Calculations on CoNi$_2$Ge$_2$ (Pmn2$_1$) with r2SCAN yield a unit cell volume (20 atoms) of 250.8 Å³ and a volume per atom of 12.54 Å³. With r2SCAN, we obtain for Cd(SH)Cl (Pmn2$_1$) a volume of the conventional unit cell (Z = 2) of 157.7 Å³. Calculations on Pt$_2$Al (I4/mmm) with rSCAN yield a cell volume V of 87.60 Å³, a number of atoms in the cell of 6 and a volume per atom of 14.60 Å³. With HISS, we obtain for VMo$_4$ (R$\bar{3}$m) a unit cell volume (hexagonal axes, 15 atoms) of 222.0 Å³. With r2SCAN, we obtain for Cd$_2$TeSe (Cm) a unit cell volume of 512.0 Å³ and a number of formula units Z of 4. With PBE, we obtain for InGaCdO$_4$ (R3m) a volume of the conventional unit cell (hexagonal axes, 21 atoms) of 282.5 Å³. With PBEsol, we obtain for TiAlO3 (Pnma) a cell volume V (20 atoms) of 179.3 Å³. With HSEsol, we obtain for NbP$_2$ (Immm) a volume of the unit cell (Z = 4) of 187.9 Å³.